Simulation summary

Ba3Al in Pnma by r²SCAN → saturation magnetic polarisation Js 0.056 T, spin polarization P at the Fermi energy -89 %
InCo2FeN in P4/mmm by r²SCAN → saturation magnetic polarisation Js 0.89 T, spin polarization P at the Fermi energy -33 %
MnCrAs in P-62m by r²SCAN → saturation magnetic polarisation Js 0.012 T, spin polarization P at the Fermi energy 82 %
RhCoBiO6 in P312 by r2SCAN+U → saturation magnetic polarisation Js 0.16 T, spin polarization P at the Fermi energy -52 %
U3NaRb3S8 in R-3m by r2SCAN+rVV10 → saturation magnetic polarisation Js 0.16 T
TaV2Ge6 in C222 by r²SCAN → saturation magnetic polarisation Js 0.074 T, spin polarization P at the Fermi energy 12 %
NpRhBaS3 in P21/m by r²SCAN → saturation magnetic polarisation Js 0.26 T, spin polarization P at the Fermi energy 50 %
UOAt in P4/nmm by r2SCAN+rVV10 → saturation magnetic polarisation Js 0.44 T
PtPd14Mn in Amm2 by r²SCAN → saturation magnetic polarisation Js 0.49 T, spin polarization P at the Fermi energy -67 %
Al12Mn5Eu2 in R-3m by r²SCAN → saturation magnetic polarisation Js 0.79 T, spin polarization P at the Fermi energy -35 %
Co10CrTi4Ge5 in R-3m by r²SCAN → saturation magnetic polarisation Js 0.58 T, spin polarization P at the Fermi energy 100 %
PuLi2NaCl8 in P-1 by r2SCAN+U → saturation magnetic polarisation Js 0.11 T
C6H4Cl2CuN2 in P21/c by r2SCAN+rVV10 → saturation magnetic polarisation Js 0.060 T
O′3-type Co2Na3SbO6 by r2SCAN+U → saturation magnetic polarisation Js 0.53 T
NpZnPb2S5 in Cmc21 by r²SCAN → saturation magnetic polarisation Js 0.16 T
ZnRu5Sc2Si2 in P4/mbm by r²SCAN → saturation magnetic polarisation Js 0.11 T, spin polarization P at the Fermi energy -39 %
V3SeI3Br4 in P1 by r2SCAN+U+rVV10 → saturation magnetic polarisation Js 0.22 T
UCe2S3 in P-3m1 by r²SCAN → saturation magnetic polarisation Js 0.064 T
PdRhNi in Pmm2 by r²SCAN → saturation magnetic polarisation Js 0.56 T, spin polarization P at the Fermi energy -17 %
PuLi3Br8 in C2/m by r2SCAN+rVV10 → saturation magnetic polarisation Js 0.11 T, spin polarization P at the Fermi energy 100 %
Fe2PtAl in P4/mmm by r²SCAN → saturation magnetic polarisation Js 1.20 T, spin polarization P at the Fermi energy -51 %
Al4Fe8U in I4/mmm by r²SCAN → saturation magnetic polarisation Js 1.02 T, spin polarization P at the Fermi energy -21 %
NiCa2AtO6 in P21/c by r2SCAN+U → saturation magnetic polarisation Js 0.094 T, spin polarization P at the Fermi energy -34 %
CoCu2YSr2O7 in Fmmm by r2SCAN+U → saturation magnetic polarisation Js 0.28 T